r²SCAN+SOC gives hole-type charge carriers in AsP3 (space group Cm) (remark: The undoped crystal's own electrons and holes change the coefficient by 10 μV/K or more up to 10¹⁹ per cm³ at 300 K, up to 10²⁰ at 600 K and up to 10²⁰ at 900 K, and the second set's often at heavier doping and lower temperature too. Those values, of which some even have their sign reversed, hang on the gap, and on giving electrons and holes the same relaxation time. r2SCAN usually makes a gap too narrow. HSE06 gives these bands a gap of 0.55 eV) a thermoelectric power (TEP) at room temperature with doping of 1e+18 per cubic centimetre of 18 μV K⁻¹, a thermoelectric power (TEP) at room temperature with doping of 1e+19 per cubic centimetre of 291 μV K⁻¹, a thermoelectric power (TEP) at room temperature with doping of 1e+20 per cubic centimetre of 131 μV K⁻¹ and a thermoelectric power (TEP) at room temperature with doping of 1e+21 per cubic centimetre of 25 μV K⁻¹.
r²SCAN+rVV10 with HSE06 band edges predicts that a vertical PtO2/HfNCl heterostructure of monolayers (remark: this method failed a lab check: barrier for holes) has a VBM of the bottom layer relative to the top layer of 0.795 eV.
r2SCAN meta-GGA gives IrO6ScY (space group P-31c) an Y 4d orbital occupancy per atom of 1.1, a barycentre of the filled part of the Y 4d band referenced to the valence band edge E_v of -3.40 eV, a Sc 3d orbital occupancy per atom of 1.2, a barycentre of the filled part of the Sc 3d band referenced to the valence band edge E_v of -3.32 eV, an Ir 5d orbital occupancy per atom of 6.0 and a barycentre of the filled part of the Ir 5d band referenced to the valence band edge E_v of -5.11 eV.
r2SCAN meta-GGA gives BaCrMoTe4 (space group P1) an E_f of -0.80 eV per atom.
DFT (PBEsol) predicts that Sr2NiAu3Zn4 (space group Amm2) has an E_f of -0.41 eV per atom.
r²SCAN+rVV10 predicts that Bi3Na3Sr2Yb (space group Amm2) has a principal component of the electric field gradient at the strontium site of 4.23 ×10²¹ V/m², an asymmetry parameter of the electric field gradient at Sr of 0.19, an unsigned quadrupole coupling constant (QCC) of Sr of 31.2 MHz and a highest Sr NQR frequency of 5.19 MHz.
r2SCAN meta-GGA predicts that FeGe4La2Ni (space group Amm2) has a largest local spin moment inside an integration sphere of 2.42 Bohr magnetons.
r2SCAN meta-GGA predicts that PrCl2F (space group P63/mmc) has a temperature coefficient of the conduction band edge at room temperature (fixed lattice) of -0.28 meV/K, a zero-point shift ΔE_CBM excluding lattice expansion of -128 meV and an electron–phonon renormalisation of the conduction band minimum at room temperature with fixed lattice parameters of -173 meV.
r²SCAN with HSE06 band edges predicts that a Sm-for-Sr substitution in O4SrW (space group P4/nbm) (remark: further charges may be stable) has an emission FWHM at room temperature for hole capture in charge state 0 of 0.71 eV.
r2SCAN meta-GGA predicts that CsO6Te2 (space group R-3m) (at 300 K) has a κ_lat of 2.5 W/(m K), an isotope-pure lattice thermal conductivity (LTC) of 2.5 W/(m K), a lattice thermal conductivity at a grain size of 100 nm of 2.0 W/(m K), a phononic thermal diffusivity of 1.2 mm²/s, a constant-volume heat capacity of 2.08 MJ/(m³ K) and a mode-heat-capacity-weighted average anharmonic linewidth as a percentage of frequency of 2.5.
As measured, CuO (tenorite, C2/c) has a size of the birefringence of 0.54 (single crystal) and a refractive index of 2.63 (at 589 nm, single value given for biaxial crystal). r²SCAN+U gives CuO (space group P21/c) a calculated Kane energy at the minimum direct band gap of 0.00 eV, a calculated offset of the absorption edge above E_g of 0.18 eV, a birefringence at a wavelength of 589 nm of 1.527 and a refractive index at a wavelength of 589 nm of 3.97.
r²SCAN+rVV10 gives a-Zr0.37La0.36Hf0.27OxNy (N/(N+O) = 0.3) (remark: a learned potential made the glass) a mean Born charge of Hf of 4.66 e, a mean Born charge of La of 4.24 e, a mean Born charge of N of -3.25 e, a mean Born charge of O of -2.71 e and a mean Born charge of Zr of 4.74 e.